Computed values

Calculations on a PbS(100) [Fm-3m]/NiO(100) [Fm-3m] junction with r2SCAN+rVV10 with HSE06 band edges yield a valence-band offset (PbS minus NiO) of 0.96 eV. Calculations on NaRbCs4As2 (P-6m2) with r2SCAN+rVV10 yield an in-plane electron effective mass m*ab of 0.19 m0 and an electron effective mass along [001] of 0.22 m0. Calculations on Pt7MnSi2 (I4/mmm) with r2SCAN yield a Mn-site μ_spin magnitude (incl. SOC) of 4.16 μB. Calculations on Ni2Pd2Pt (Immm) with r2SCAN yield a mean ε2 over 800–2500 nm (interband only, no Drude term) of 56.